DFT results

La6NiRuIn2 in R-3 | r2SCAN meta-GGA | reflectance (λ = 450 nm): 47 % | reflectance (λ = 550 nm): 59 % | reflectance (λ = 633 nm): 57 % | reflectance (λ = 650 nm): 57 %
ordered Ba0.5Ca0.5Sb2 in Pm | r2SCAN+rVV10 | reflectance (λ = 450 nm): 52 % | reflectance (λ = 550 nm): 49 % | reflectance (λ = 633 nm): 45 % | reflectance (λ = 650 nm): 45 %
Y2AuZn3Al4 in P-4m2 | r2SCAN meta-GGA | reflectance (λ = 450 nm): 54 % | reflectance (λ = 550 nm): 56 % | reflectance (λ = 633 nm): 53 % | reflectance (λ = 650 nm): 52 %
Ra2PtCmO6 in Fm-3m | r2SCAN meta-GGA | reflectance (λ = 450 nm): 23 % | reflectance (λ = 550 nm): 15 % | reflectance (λ = 633 nm): 12 % | reflectance (λ = 650 nm): 11 %
K2SrInAs2 in Pmc2_1 | r2SCAN+rVV10 | reflectance (λ = 450 nm): 30 % | reflectance (λ = 550 nm): 33 % | reflectance (λ = 633 nm): 29 % | reflectance (λ = 650 nm): 28 %
Pt8Cu2Sb in C2/m | r2SCAN meta-GGA | reflectance (λ = 450 nm): 59 % | reflectance (λ = 550 nm): 64 % | reflectance (λ = 633 nm): 66 % | reflectance (λ = 650 nm): 67 %
Zr2Pd2In in P4/mbm | r2SCAN meta-GGA | reflectance (λ = 450 nm): 53 % | reflectance (λ = 550 nm): 54 % | reflectance (λ = 633 nm): 54 % | reflectance (λ = 650 nm): 55 %
Mg7Pd in R-3m | r2SCAN meta-GGA | reflectance (λ = 450 nm): 82 % | reflectance (λ = 550 nm): 83 % | reflectance (λ = 633 nm): 82 % | reflectance (λ = 650 nm): 82 %
Pd8SbAs2 in C2/m | r2SCAN meta-GGA | reflectance (λ = 450 nm): 44 % | reflectance (λ = 550 nm): 53 % | reflectance (λ = 633 nm): 54 % | reflectance (λ = 650 nm): 54 %
SrAu2Al2 in P4/nmm | r2SCAN meta-GGA | reflectance (λ = 450 nm): 67 % | reflectance (λ = 550 nm): 68 % | reflectance (λ = 633 nm): 67 % | reflectance (λ = 650 nm): 68 %
La2RhIrGa4 in Amm2 | r2SCAN meta-GGA | reflectance (λ = 450 nm): 49 % | reflectance (λ = 550 nm): 53 % | reflectance (λ = 633 nm): 55 % | reflectance (λ = 650 nm): 55 %
MgFePt6 in P4/mmm | r2SCAN meta-GGA | reflectance (λ = 450 nm): 63 % | reflectance (λ = 550 nm): 66 % | reflectance (λ = 633 nm): 69 % | reflectance (λ = 650 nm): 69 %